{"compound": "cubic Ba4O3", "space_group": "P-43m", "system": "n-type conduction", "method": "r2SCAN+SOC", "remark": "The undoped crystal's own electrons and holes change the coefficient by 10 μV/K or more up to 10¹⁸ per cm³ at 300 K, up to 10¹⁹ at 600 K and up to 10²⁰ at 900 K, and the second set's often at heavier doping and lower temperature too. Those values hang on the gap, and on giving electrons and holes the same relaxation time. r2SCAN usually makes a gap too narrow. HSE06 gives these bands a gap of 0.46 eV", "max. power factor/τ (T = 300 K) [×10¹⁰ W/(m K² s)]": 24, "max. power factor/τ (T = 600 K) [×10¹⁰ W/(m K² s)]": 45, "max. power factor/τ (T = 900 K) [×10¹⁰ W/(m K² s)]": 51}
{"compound": "monoclinic Ba4Cu2O7", "space_group": "P21/c", "system": "300 K", "method": "DFT-r2SCAN", "median MFP of heat-carrying phonons [nm]": 53, "median speed of heat-carrying phonons [km/s]": 2.5, "median heat-carrier lifetime [ps]": 19}